Calculated properties

We ran r2SCAN on AuNiRb$_2$O$_4$ (#38) and found that its density is 4.93 g cm⁻³, its formation energy with respect to competing phases is 19 meV atom⁻¹ and its E$_{coh}$ is 3.71 eV atom⁻¹.
We ran r2SCAN+U on brannerite-type magnesium metavanadate and found that its density is 3.65 g cm⁻³ and its formation energy with respect to competing phases is 12 meV atom⁻¹.
When Sc3TiPt4 (Im-3m) is calculated with PBEsol, the density is 11.89 g cm⁻³, the formation energy with respect to competing phases is 68 meV atom⁻¹ and the DOS at E$_F$ is 0.86 per eV per atom.
We ran HSE06 on Lu$_4$Te$_3$S$_4$ (#12) and found that its density is 6.921 g cm⁻³, its avg. NN distance r$_{NN}$ is 2.708 Å, its unit cell dimension a is 6.621 Å, its b is 13.65 Å, its length of lattice vector c is 6.614 Å and its conventional unit cell angle β is 103.6 deg.